First-principles data

According to r²SCAN, YF3 (P6_3/m) (at 600 K) has a wavenumber below which modes carry 50% of the heat in a polycrystal with 100 nm grains of 88 cm-1 and a wavenumber below which modes carry 90% of the heat in a polycrystal with 100 nm grains of 239 cm-1.